* CoNi3Si8 (C2/m): r²SCAN volume of the unit cell (Z = 2) 305.8 Å³
* Cd2Zn3S2Se3 (Imm2): r²SCAN volume of the unit cell (20 atoms) 473.1 Å³
* SrIrAs2 (Cmcm): r²SCAN cell volume (16 atoms) 342.7 Å³, volume per atom 21.42 Å³
* HfOS (P213): MACE-MPA-0 (machine-learned potential) volume of the unit cell 183.5 Å³, number of formula units Z 4
* Al2PAs (F-43m): SevenNet-l3i5 (machine-learned potential) cell volume 1409 Å³, number of formula units Z 16
* TlCuCdS2 (I-4m2): r²SCAN cell volume (Z = 2) 223.6 Å³
* TiPtSi2 (Pmmm): GGA-PBEsol volume of the unit cell 55.72 Å³, number of formula units Z 1, volume per atom 13.93 Å³
* La3FeAlS7 (P63): r²SCAN conventional cell volume 547.7 Å³, number of atoms in the cell 24
* VPd2 (Immm): r²SCAN unit cell volume (Z = 2) 86.76 Å³, volume per atom 14.46 Å³
* Ba3Sr2CdO6 (Pmmm): SevenNet-l3i5 (machine-learned potential) unit cell volume (Z = 1) 233.5 Å³, volume per atom 19.46 Å³
* Li2BC2 (I4/mmm): PET-MAD-S 1.6 (machine-learned potential) unit-cell volume 99.55 Å³, number of atoms in the cell 10
* MgCoGa2 (I4/mmm): r²SCAN volume of the unit cell (Z = 2) 114.1 Å³, volume per atom 14.26 Å³
* LaBi2FeO6 (R3): PET-OMat-S (machine-learned potential) unit cell volume (hexagonal axes) 461.5 Å³, number of formula units Z 3
* UB2O6 (C2/c): rVV10 unit cell volume (36 atoms) 464.0 Å³
* Ba2SrV3O9 (P-3m1): GGA-PBEsol (remark: doubtful) volume of the conventional unit cell 174.6 Å³, number of atoms in the cell 15
* Cs2YAgF6 (Fm-3m): GGA-PBE volume of the conventional unit cell 827.7 Å³, number of formula units Z 4
* Na4Br3I (Pm-3m): GGA-PBEsol unit cell volume 222.8 Å³, number of formula units Z 1, volume per atom 27.86 Å³
* BaGaSi (P4/nmm): HSE unit cell volume 167.2 Å³, number of formula units Z 2
* MnCo3Ga4 (P4/mmm): HSE (remark: doubtful) unit cell volume (Z = 1) 104.9 Å³
* Sr2Pd4In3Ga (P-4m2): r²SCAN unit cell volume 227.2 Å³, number of formula units Z 1
* SnSi7C3Ge5 (R3m): r2SCAN+rVV10 unit cell volume (hexagonal axes, 48 atoms) 845.6 Å³
* Mg3InN (Pm-3m): r²SCAN unit-cell volume 82.85 Å³, number of formula units Z 1
* CaNi3B (P4mm): AM05 unit cell volume (5 atoms) 61.29 Å³, volume per atom 12.26 Å³
* CsTlI2 (P-3m1): GGA-PBE unit-cell volume 209.0 Å³, number of atoms in the cell 4, volume per atom 52.26 Å³